Within r2SCAN, La2RhSi (space group #38) is found to have an elastic constant (C44) of 18.8 GPa, an elastic constant (C55) of 19.5 GPa and an elastic constant (C66) of 14.1 GPa.

C12H16Cs2N12O16Zn (space group #12) was studied in r²SCAN+rVV10 (remark: elastically unstable), where its elastic constant (C44) equals 3.2 GPa, its elastic constant (C55) equals 22.3 GPa, its elastic constant (C66) equals 8.3 GPa, its elastic constant (C15) equals 18.4 GPa, its elastic constant (C25) equals 7.7 GPa and its elastic constant (C35) equals 4.5 GPa.

La3Au2Sn2 (space group #12) was studied in r2SCAN, where its elastic constant (C11) equals 99.4 GPa, its elastic constant (C12) equals 52.9 GPa, its elastic constant (C13) equals 44.1 GPa, its elastic constant (C22) equals 96.4 GPa, its elastic constant (C23) equals 55.8 GPa and its elastic constant (C33) equals 103 GPa.

Within r²SCAN+U, AgNiCo2F8 (space group #65) (remark: elastically unstable) is found to have an elastic constant (C11) of 202 GPa, an elastic constant (C12) of 30.4 GPa, an elastic constant (C13) of 102 GPa, an elastic constant (C22) of 200 GPa, an elastic constant (C23) of 83.6 GPa and an elastic constant (C33) of 190 GPa.

La2CoPd3As4 (space group P-4m2) was studied in r2SCAN, where its elastic constant (C11) equals 158 GPa, its elastic constant (C12) equals 77.5 GPa, its elastic constant (C13) equals 96.0 GPa, its elastic constant (C33) equals 165 GPa, its elastic constant (C44) equals 53.0 GPa and its elastic constant (C66) equals 36.9 GPa.

BaAg2GeSe2S2 (space group #5) was studied in r²SCAN+rVV10 and r²SCAN, where its elastic constant (C11) equals 67.3 GPa, its elastic constant (C12) equals 36.1 GPa, its elastic constant (C13) equals 38.8 GPa, its elastic constant (C22) equals 56.3 GPa, its elastic constant (C23) equals 38.3 GPa and its elastic constant (C33) equals 80.3 GPa.

Within r2SCAN, Ca2PtScO6 (space group #14) is found to have an elastic constant (C44) of 84.3 GPa, an elastic constant (C55) of 64.7 GPa, an elastic constant (C66) of 87.9 GPa, an elastic constant (C15) of -3.1 GPa, an elastic constant (C25) of -1.8 GPa and an elastic constant (C35) of 4.6 GPa.

Within r²SCAN+U, perovskite HoMnO3 is found to have an elastic constant (C11) of 247 GPa, an elastic constant (C12) of 159 GPa, an elastic constant (C13) of 112 GPa, an elastic constant (C22) of 297 GPa, an elastic constant (C23) of 129 GPa and an elastic constant (C33) of 280 GPa.

Within r2SCAN, PbCl2-type ThS2 is found to have an elastic constant (C44) of 22.6 GPa, an elastic constant (C55) of 38.6 GPa and an elastic constant (C66) of 51.0 GPa.

Ca5Si2N6 (space group #15) was studied in r2SCAN, where its elastic constant (C44) equals 57.2 GPa, its elastic constant (C55) equals 62.9 GPa, its elastic constant (C66) equals 59.2 GPa, its elastic constant (C15) equals -7.7 GPa, its elastic constant (C25) equals 0.5 GPa and its elastic constant (C35) equals -28.3 GPa.

Within r2SCAN, La2CoGa2 (space group #2) is found to have an elastic constant (C44) of 26.8 GPa, an elastic constant (C55) of 35.2 GPa, an elastic constant (C66) of 18.1 GPa, an elastic constant (C14) of -0.1 GPa, an elastic constant (C15) of -6.2 GPa and an elastic constant (C16) of -6.6 GPa.

Within r2SCAN, Ag2BeGeS4 (space group #82) is found to have an elastic constant (C11) of 98.8 GPa, an elastic constant (C12) of 62.2 GPa, an elastic constant (C13) of 60.7 GPa, an elastic constant (C33) of 81.9 GPa, an elastic constant (C44) of 23.4 GPa and an elastic constant (C66) of 37.2 GPa.